G0W0@HSE06 with spin-orbit coupling gives HfPdGe [Pnma] (start: HSE06) a class margin from G₀W₀ quasiparticle energies of 1.32 eV, an E_inv (G0W0, negative for inverted bands) of -2.03 eV and a persistent inversion energy in the single-shot GW approximation of -1.32 eV.